Compound & Symmetry & Theory & Result \\
\hline
IrTe$_8$I$_5$ & P$\bar{1}$, #2 & r²SCAN+rVV10 & occupation n_5d per Ir atom 8.1; occupied Ir 5d band centre relative to the VBM -2.65 eV; occupation n_5s per Te atom 1.9; occupied Te 5s band centre relative to the VBM -11.23 eV; occupation n_5p per Te atom 3.8; occupied Te 5p band centre relative to the VBM -3.21 eV \\
CuPtRuSi & F$\bar{4}$3m, #216 & r2SCAN & reflectance (λ = 450 nm) 52 %; reflectance (λ = 550 nm) 45 %; reflectance (λ = 633 nm) 51 %; reflectance (λ = 650 nm) 51 % \\